DFT results

MS-PBEl gives BaGePRu2 (space group I4mm) a unit cell volume (Z = 2) of 205.6 Å³. LDA gives BaZrF6 (barium hexafluorozirconate) (space group Fm-3m) a unit cell volume (Z = 4) of 744.3 Å³. SCAN+rVV10 predicts that ordered Hf0.5Zr0.5RuAs (space group P-4m2) has a unit cell volume (6 atoms) of 109.5 Å³ and a volume per atom of 18.25 Å³. PBEsol gives LiCa5Zn5Sn (space group Imm2) a unit cell volume of 541.6 Å³, a number of formula units Z of 2 and a volume per atom of 22.57 Å³. MACE-MPA-0 (machine-learned potential) gives C4Hf3Ti3 (space group P3m1) a unit cell volume of 139.6 Å³ and a number of formula units Z of 1. PBE predicts that B2PrV (space group Pnma) has a unit cell volume of 247.8 Å³, a number of atoms in the cell of 16 and a volume per atom of 15.49 Å³. BEEF-vdW predicts that Ca2InNi2 (space group Immm) has a unit cell volume (10 atoms) of 217.8 Å³. bond-order (force field) gives CdTe2Zn (space group Pmc2_1) a unit cell volume of 244.5 Å³ and a number of formula units Z of 2. r2SCAN predicts that CaMgMo2O8 (space group P422) has a unit cell volume (12 atoms) of 141.0 Å³. r2SCAN predicts that Np2Te5 (space group P4_2/nmc) has a unit cell volume (Z = 2) of 420.9 Å³. r2SCAN gives Al2As3Ga4P2Sb (space group Cm) a unit cell volume (Z = 2) of 549.5 Å³. PBEsol gives CuSiNS (space group P63mc) a unit cell volume (8 atoms) of 150.3 Å³. PBEsol predicts that CHfN2Ti2 (space group Imm2) has a unit cell volume of 123.5 Å³ and a number of formula units Z of 2. r2SCAN gives Mn5FeGa2 (space group P-4m2) a unit cell volume (Z = 1) of 104.6 Å³ and a volume per atom of 13.08 Å³. PBEsol gives CaO6Sb2Ti (space group R3) a unit cell volume (hexagonal axes, 30 atoms) of 432.7 Å³. r2SCAN predicts that FeSb3Ti5 (space group P6_3/mcm) has a unit cell volume of 316.1 Å³ and a number of atoms in the cell of 18.